| Crystal | Theory | Interface distance d_int [Å] |
|---|---|---|
| interface between Bi(0001) and monazite-type LaPO₄(010) | r2SCAN+rVV10 | 2.41 |
| Al(001) on TaN-ended TaN(10−11) (tungsten carbide structure) | r2SCAN+rVV10 | 1.80 |